ZnAl$_2$O$_4$ spinel was studied in r2SCAN+D4, where its volume of the conventional unit cell equals 523.0 Å³ and its number of atoms in the cell equals 56. BaMgAl$_2$Si [Imm2, no. 44] was studied in r2SCAN, where its conventional cell volume (10 atoms) equals 236.9 Å³. BaPd$_2$Si [P6$_3$/mmc, no. 194] was studied in r2SCAN, where its unit cell volume (Z = 2) equals 181.8 Å³ and its volume per atom equals 22.73 Å³. InSCl [P2$_1$/m, no. 11] was studied in r2SCAN+rVV10, where its conventional cell volume equals 147.2 Å³ and its number of formula units Z equals 2. Within LDA, TaVNi$_4$ [Pmmn, no. 59] is found to have a unit cell volume (12 atoms) of 139.7 Å³. fluorite CaF$_2$ was studied in AM05, where its volume of the unit cell equals 161.2 Å³, its number of atoms in the cell equals 12 and its volume per atom equals 13.44 Å³. Within PET-OMat-S (machine-learned potential), CaGa2S4 [Cccm] is found to have a unit cell volume of 634.5 Å³ and a number of formula units Z of 4. Na$_5$Ni$_9$As$_7$ [P$\bar{6}$, no. 174] was studied in PBE, where its unit cell volume (Z = 1) equals 321.3 Å³. Al$_3$InN$_4$ [P3m1, no. 156] was studied in PET-MAD-S 1.6 (machine-learned potential), where its unit cell volume equals 93.18 Å³ and its number of atoms in the cell equals 8. Sc$_3$IrRhCu [C2/m, no. 12] was studied in PBEsol, where its cell volume (24 atoms) equals 391.2 Å³. MgLu$_3$Rh$_3$Zn$_2$ [Amm2, no. 38] was studied in PBEsol, where its volume of the conventional unit cell (Z = 2) equals 325.6 Å³. ZnGeN$_2$ [R3m, no. 160] was studied in PBE, where its cell volume V (hexagonal axes, 12 atoms) equals 145.6 Å³. Within PBE, CaPbAl$_4$Se$_8$ [P422, no. 89] is found to have a unit cell volume (14 atoms) of 369.1 Å³. K$_2$PdF$_4$ [C2/m, no. 12] was studied in rev-vdW-DF2, where its conventional cell volume (Z = 2) equals 243.5 Å³ and its volume per atom equals 17.39 Å³. Within r2SCAN+rVV10, ScMgH$_4$ [P4/mmm, no. 123] is found to have a unit-cell volume of 52.80 Å³, a number of formula units Z of 1 and a volume per atom of 8.800 Å³. Within PET-OMat-S (machine-learned potential), TaWMo$_2$Si$_8$ [Pmmm, no. 47] is found to have a unit-cell volume (12 atoms) of 166.7 Å³. HfZrTa2Te8 [P2/m] was studied in r2SCAN+D3(BJ), where its cell volume V equals 344.7 Å³ and its number of atoms in the cell equals 12. Within r2SCAN, Rb2MgI4 [P21/m] is found to have a cell volume (14 atoms) of 654.5 Å³. Within PET-MAD-S 1.6 (machine-learned potential), MgGaF$_5$ [P$\bar{1}$, no. 2] is found to have a cell volume V of 85.06 Å³ and a number of atoms in the cell of 7. Within r2SCAN+rVV10, CsPbF3 [R3c] is found to have a unit-cell volume (hexagonal axes) of 643.8 Å³ and a number of atoms in the cell of 30. Within HSE06, MgZn$_5$S$_3$Se$_3$ [P3m1, no. 156] is found to have a unit cell volume of 264.3 Å³ and a number of atoms in the cell of 12. Within r2SCAN, TiIrO$_4$ [I$\bar{4}$m2, no. 119] is found to have a unit cell volume of 142.0 Å³ and a number of atoms in the cell of 12. Within PBE, Cu3Au-type Pt$_3$In is found to have a volume of the unit cell of 66.42 Å³ and a number of atoms in the cell of 4. Within r2SCAN+rVV10, Ca$_2$EuBi$_2$ [P$\bar{3}$m1, no. 164] is found to have a unit cell volume of 182.7 Å³, a number of atoms in the cell of 5 and a volume per atom of 36.53 Å³. ZrVF$_6$ [P$\bar{3}$1m, no. 162] was studied in r2SCAN+U, where its cell volume V (Z = 1) equals 124.2 Å³. LuInGa$_2$O$_6$ [P$\bar{3}$m1, no. 164] was studied in PBEsol, where its volume of the unit cell (10 atoms) equals 116.4 Å³. RuSi2 [Fm-3m] was studied in PBE, where its volume of the unit cell equals 182.9 Å³ and its number of atoms in the cell equals 12. ZrPI [C2/m, no. 12] was studied in rev-vdW-DF2, where its unit cell volume (12 atoms) equals 326.5 Å³. In$_2$Ga$_2$BN$_5$ [I$\bar{4}$m2, no. 119] was studied in r2SCAN, where its conventional cell volume equals 232.3 Å³ and its number of formula units Z equals 2. KAlSi [I4$_1$md, no. 109] was studied in r2SCAN, where its volume of the conventional unit cell equals 308.5 Å³ and its number of atoms in the cell equals 12. Mg4Se2I3Br [Cm] was studied in r2SCAN+D3(BJ)-ATM, where its unit cell volume equals 550.1 Å³ and its number of atoms in the cell equals 20. Within r2SCAN, IrNi$_2$GaB [P4/mmm, no. 123] is found to have a unit cell volume (5 atoms) of 58.81 Å³.